Computed values

monoclinic CuSnO3 (P21) by r²SCAN+rVV10 -> density 6.83 g/cm³, formation energy ΔE_cp relative to the most competing phases 29 meV atom⁻¹, E_coh per atom 4.69 eV atom⁻¹, total density of states (TDOS) at E_F 0.00 per eV per atom
LiBa2Bi (Fm-3m) by r²SCAN+rVV10 -> density 5.29 g/cm³, formation energy ΔE_cp relative to the most competing phases 120 meV atom⁻¹, E_coh per atom 2.81 eV atom⁻¹, total density of states (TDOS) at E_F 0.32 per eV per atom
SnNbS2 (P63/mmc) by r2SCAN -> density 5.42 g/cm³, formation energy ΔE_cp relative to the most competing phases 0 meV atom⁻¹, E_coh per atom 4.89 eV atom⁻¹, total density of states (TDOS) at E_F 0.28 per eV per atom [experiment: density 5.51 g/cm³ (X-ray density, X-ray powder diffraction)]
glassy 72.6SiO2·27.4Ta2O5 by a learned potential -> density 4.187 g/cm³, total atomic number density 62.692 atoms/nm³, coordination number averaged over all cations 4.534
orthorhombic Ba4BiInO8 (Cmmm) by r2SCAN -> density 6.88 g/cm³
monoclinic ScSbSe2 (P21/m) by r²SCAN+rVV10 -> density 4.83 g/cm³, formation energy ΔE_cp relative to the most competing phases 58 meV atom⁻¹, E_coh per atom 4.34 eV atom⁻¹
glassy 49.3In2O3·41.8HfO2·9ZnO by r²SCAN+rVV10 (remark: a learned potential made the glass) -> density 7.56 g/cm³
rhombohedral Si(CN)F3 (R3m) by r²SCAN+D4 -> density 2.07 g/cm³, formation energy ΔE_cp relative to the most competing phases 281 meV atom⁻¹
cubic MgCuNiIn (F-43m) by r2SCAN -> density 7.269 g/cm³, average nearest-neighbor distance 2.687 angstrom, a-axis lattice constant 6.204 angstrom, average of the 8 shortest interatomic distances from the Cu site 2.687 angstrom
Ni2GeTe5 (P3m1) by r²SCAN+rVV10 -> density 7.20 g/cm³, formation energy ΔE_cp relative to the most competing phases 25 meV atom⁻¹, E_coh per atom 3.48 eV atom⁻¹, total density of states (TDOS) at E_F 0.45 per eV per atom
pyrochlore Sc2Si2O7 (Fd-3m) by r2SCAN -> density 4.28 g/cm³, formation energy ΔE_cp relative to the most competing phases 68 meV atom⁻¹, E_coh per atom 6.76 eV atom⁻¹ [experiment: density 4.28 g/cm³ (pyrochlore)]
triclinic VOF (P-1) by r²SCAN+U -> density 4.40 g/cm³ [experiment: VOF (rutile, P42/mnm): density 4.41 g/cm³ (X-ray density, X-ray cell)]
glassy 40.3ZnO·19.5Ga2O3·14.8In2O3·25.5ZrO2 by r²SCAN+rVV10 (remark: a learned potential made the glass) -> density 5.638 g/cm³, Young's modulus (Y) 103.453 GPa, average number of nearest neighbors per cation 4.963, average bond length d_avg 2.028 angstrom, formation energy per atom -2.209 eV atom⁻¹
amorphous Si29Sb9Sn8Te54 by r²SCAN+rVV10 (remark: a learned potential made the glass) -> density 4.798 g/cm³, Young's modulus (Y) 21.636 GPa, average atomic coordination 2.817, average bond length d_avg 2.637 angstrom, formation energy per atom 0.004 eV atom⁻¹
melt-quenched amorphous Fe64W8B28 by r2SCAN (remark: a learned potential made the glass) -> density 8.59 g/cm³
Y2ScN3 (C2/m) by r2SCAN -> density 5.40 g/cm³, formation energy ΔE_cp relative to the most competing phases 56 meV atom⁻¹, E_coh per atom 6.42 eV atom⁻¹
HfTiB2 (Pmc21) by r2SCAN -> density 8.72 g/cm³, formation energy ΔE_cp relative to the most competing phases 28 meV atom⁻¹, E_coh per atom 6.68 eV atom⁻¹, total density of states (TDOS) at E_F 0.44 per eV per atom
orthorhombic Ba2TaNbO7 (Amm2) by r2SCAN -> density 6.760 g/cm³, average nearest-neighbor distance 2.065 angstrom, a-axis lattice constant 5.891 angstrom, unit-cell edge length b 4.049 angstrom, c-axis lattice parameter 27.21 angstrom, average distance from the Ba site to its first coordination shell 2.794 angstrom
orthorhombic Ni5CuZn6 (Cmmm) by r2SCAN (remark: elastically unstable) -> density 8.86 g/cm³
tetragonal Sr2ScO3 (P4/nmm) by r2SCAN -> density 4.02 g/cm³, formation energy ΔE_cp relative to the most competing phases 9 meV atom⁻¹, E_coh per atom 5.80 eV atom⁻¹, total density of states (TDOS) at E_F 0.20 per eV per atom
monoclinic ordered Ag4Al1.5Ga1.5 (Pm), Pm chemical order, 29% hetero-pairs by r2SCAN -> density 8.131 g/cm³, average nearest-neighbor distance 2.778 angstrom, a-axis lattice constant 5.080 angstrom, unit-cell edge length b 2.954 angstrom, c-axis lattice parameter 15.78 angstrom, conventional unit cell angle β 96.02 °
orthorhombic BaZrSe3 (Cmc21) by r²SCAN+rVV10 -> density 5.47 g/cm³, formation energy ΔE_cp relative to the most competing phases 74 meV atom⁻¹, E_coh per atom 5.15 eV atom⁻¹, total density of states (TDOS) at E_F 0.02 per eV per atom
half-Heusler UNiSn by r2SCAN -> density 10.5 g/cm³
glassy 67.8HfO2·9.4Al2O3·7.6La2O3·15.2TiO2 by r²SCAN+rVV10 (remark: a learned potential made the glass) -> density 7.504 g/cm³, Young's modulus (Y) 134.741 GPa, average number of nearest neighbors per cation 6.053, average bond length d_avg 2.111 angstrom, formation energy per atom -3.624 eV atom⁻¹
rhombohedral K2Na2CdSbAs (R3m) by r2SCAN -> density 2.85 g/cm³, formation energy ΔE_cp relative to the most competing phases 88 meV atom⁻¹, E_coh per atom 1.97 eV atom⁻¹
trigonal HfTa4WN6 (P3) by r2SCAN -> density 14.24 g/cm³, formation energy ΔE_cp relative to the most competing phases 108 meV atom⁻¹, E_coh per atom 7.47 eV atom⁻¹, total density of states (TDOS) at E_F 0.08 per eV per atom
NaZn2GaSe4 (I-4) by r²SCAN+rVV10 -> density 4.61 g/cm³, formation energy ΔE_cp relative to the most competing phases 73 meV atom⁻¹, E_coh per atom 3.13 eV atom⁻¹
glassy Si5Te50S45 by r²SCAN+rVV10 (remark: a learned potential made the glass) -> density 4.25 g/cm³
glassy 64.6ZrO2·32.8HfO2·2.6La2O3 by r²SCAN+rVV10 (remark: a learned potential made the glass) -> density 6.80 g/cm³
cubic Gd3InO (Pm-3m) by r²SCAN+rVV10 -> density 8.98 g/cm³, formation energy ΔE_cp relative to the most competing phases -18 meV atom⁻¹, E_coh per atom 5.25 eV atom⁻¹, total density of states (TDOS) at E_F 0.39 per eV per atom
monoclinic AgAlF5 (C2/c) by r2SCAN -> density 4.35 g/cm³, formation energy ΔE_cp relative to the most competing phases 44 meV atom⁻¹, E_coh per atom 4.27 eV atom⁻¹
TlCoPO4 (P21) by r²SCAN+U -> density 5.61 g/cm³, formation energy ΔE_cp relative to the most competing phases -13 meV atom⁻¹